Computed values

When P6/mmm VB2(10-12) on Fm-3m Li3Sb(100), fit 3 is calculated with r2SCAN+rVV10 (remark: this method failed a lab check: work of separation), the work of separation is 2.05 J/m².
We ran r2SCAN+rVV10 on the tetragonal HgCdTe2(112) [zincblende (110)]/trigonal hafnium disulfide (0001) interface and found that its work of separation is 0.20 J/m², its shortest distance across is 3.60 Å and its interface dipole is -0.17 eV.
We ran r2SCAN+rVV10 on the hexagonal magnesium(0001)/hexagonal Pt2B(10-10) interface and found that its work of separation is 3.14 J/m², its shortest distance across is 2.52 Å and its contact potential is -1.42 eV.
We ran r2SCAN+rVV10 on the cubic TiPtGe(100)/cubic sodium bromide (100) interface and found that its work of separation is 0.81 J/m², its shortest distance across is 2.89 Å and its interface dipole is 1.90 eV.
When indium(101) bonded to titanium monosilicide (110) is calculated with r2SCAN+rVV10, the work of separation is 1.53 J/m², the work of adhesion (at most twice the metal's surface energy) is 1.03 J/m², the contact angle is 0 degrees and the spacing is 1.84 Å.
When the monoclinic arsenic triselenide (010)/monoclinic strontium metasilicate (11-1) interface is calculated with r2SCAN+rVV10, the work of separation is 0.29 J/m², the shortest distance across is 2.12 Å and the interface dipole is 0.24 eV.
When iron(110) bonded to lithium niobate (11−20) is calculated with r2SCAN+rVV10 (remark: this method failed a lab check: a work of adhesion's change between two substrates), the work of separation is 1.86 J/m², the work of adhesion (at most twice the metal's surface energy) is 1.86 J/m² and the contact angle is 110 degrees.
When the rhombohedral SrSn2As2(0001)/D022 NbGa3(101) interface is calculated with r2SCAN+rVV10, the work of separation is 1.40 J/m², the shortest distance across is 2.64 Å and the contact potential is -0.729 eV.
We ran r2SCAN+rVV10 on W(110) on Ga2O3(100) (β-gallia structure) (remark: this method failed a lab check: a work of adhesion's change between two substrates) and found that its work of separation is 1.90 J/m², its work of adhesion (at most twice the metal's surface energy) is 1.90 J/m² and its contact angle is 121 degrees.
We ran r2SCAN+rVV10 on the tetragonal pentatungsten trisilicide (100)/silicon carbide (100) (F-43m) interface (remark: this method failed a lab check: work of separation) and found that its work of separation is 3.70 J/m².
When the tetragonal cobalt distannide (100)/cubic hafnium oxide (111) interface is calculated with r2SCAN+rVV10 (remark: this method failed a lab check: work of separation), the work of separation is 0.43 J/m².
We ran r2SCAN+rVV10 on the trigonal neodymium oxyselenide (0001)/hexagonal tungsten diselenide (0001) interface and found that its work of separation is 0.360 J/m², its shortest distance across is 3.20 Å and its interface dipole is -0.0177 eV.
We ran r2SCAN+rVV10 on the rhombohedral yttrium iodide (0001)/tetragonal copper tungsten sulfide (001) interface and found that its work of separation is 0.216 J/m², its shortest distance across is 3.74 Å and its interface dipole is -0.0818 eV.
We ran r2SCAN+rVV10 on copper(001) bonded to brookite-structured titanium dioxide (110) (remark: this method failed a lab check: a work of adhesion's change between two substrates) and found that its work of separation is 0.91 J/m², its work of adhesion (at most twice the metal's surface energy) is 0.91 J/m² and its contact angle is 123 degrees.
We ran r2SCAN+rVV10 on the zinc-blende aluminum antimonide (100)/orthorhombic tetraindium triselenide (010) interface and found that its work of separation is 0.77 J/m², its shortest distance across is 2.47 Å and its interface dipole is 0.78 eV.
When the β-Mo2N(100)/tetragonal tungsten disilicide (101) interface is calculated with r2SCAN+rVV10, the work of separation is 3.14 J/m², the shortest distance across is 2.38 Å and the contact potential is -1.16 eV.
We ran r2SCAN+rVV10 on the tetragonal iron platinum (001)/cubic lead sulfide (100) interface (remark: this method failed a lab check: work of separation) and found that its work of separation is 2.07 J/m².
When the cubic niobium carbide (100)/hexagonal aluminum nitride (10-10) interface is calculated with r2SCAN+rVV10 (remark: this method failed a lab check: work of separation), the work of separation is 1.71 J/m².
We ran r2SCAN+rVV10 on chromium(110) bonded to ditungsten carbide (111) and found that its work of separation is 3.97 J/m², its work of adhesion (at most twice the metal's surface energy) is 3.97 J/m², its contact angle is 74.6 degrees and its spacing is 1.22 Å.
When the cubic gallium arsenide (100)/tetragonal bismuth oxychloride (001) interface is calculated with r2SCAN+rVV10, the work of separation is 0.436 J/m², the shortest distance across is 2.91 Å and the interface dipole is 0.113 eV.
When I4/mmm Sr3Ti2O7(001) on I-42d CuAlTe2(001) is calculated with r2SCAN+rVV10, the work of separation is 0.29 J/m², the shortest distance across is 2.78 Å and the interface dipole is -1.38 eV.
We ran r2SCAN+rVV10 on the tetragonal hafnium oxide (101)/rhombohedral RbSmO2(0001) interface and found that its work of separation is 0.26 J/m², its shortest distance across is 3.23 Å and its interface dipole is 0.73 eV.
When the cubic hafnium nitride (100)/fcc copper(111) interface, coincidence cell 2 is calculated with r2SCAN+rVV10, the work of separation is 2.69 J/m², the shortest distance across is 2.39 Å and the contact potential is -2.73 eV.
We ran r2SCAN+rVV10 on the rhombohedral gallium oxide (01-12)/wolframite indium niobate (010) interface and found that its work of separation is 2.00 J/m², its shortest distance across is 1.98 Å and its interface dipole is 0.75 eV.
We ran r2SCAN+rVV10 on the cubic lead sulfide (100)/wurtz-stannite Cu2CdSiSe4(010) interface and found that its work of separation is 0.33 J/m², its shortest distance across is 3.19 Å and its interface dipole is 0.12 eV.
We ran r2SCAN+rVV10 on the tetragonal Y2BiO2(001)/orthorhombic ruthenium diphosphide (101) interface (remark: this method failed a lab check: work of separation) and found that its work of separation is 3.28 J/m².
We ran r2SCAN+rVV10 on P42/mnm MgF2(110) on I41/amd ScPO4(100) and found that its work of separation is 0.496 J/m², its shortest distance across is 2.16 Å and its interface dipole is 0.901 eV.
We ran r2SCAN+rVV10 on ruthenium aluminide (110) bonded to Mo-terminated trimolybdenum silicide (110) and found that its work of separation is 4.39 J/m², its work of adhesion (at most twice the metal's surface energy) is 4.39 J/m², its contact angle is 51 degrees and its spacing is 1.85 Å.
We ran r2SCAN+rVV10 on P63/mmc NbSe2(0001) on Fm-3m ZrC(100) and found that its work of separation is 0.852 J/m², its shortest distance across is 2.86 Å and its contact potential is 1.55 eV.
We ran r2SCAN+rVV10 on I4/mmm Ba4Sb2O(001) on P-3m1 La2O3(01-11) and found that its work of separation is 0.570 J/m², its shortest distance across is 2.52 Å and its interface dipole is 0.630 eV.
When the orthorhombic Ti9Se2(100)/rhombohedral KDyS2(0001) interface is calculated with r2SCAN+rVV10 (remark: this method failed a lab check: work of separation), the work of separation is 0.69 J/m².
We ran r2SCAN+rVV10 on I-42d CuAlTe2(110) on P63/mmc MoSe2(0001) and found that its work of separation is 0.218 J/m², its shortest distance across is 3.57 Å and its interface dipole is -0.121 eV.